Simulation summary

Q: What does r²SCAN+rVV10 with the gap of HSE06, with independent particles give for Hg$_{2}$CdSeS$_{2}$ (space group Cmc2$_{1}$)?
A: The largest principal refractive index at 1550 nm is 3.05.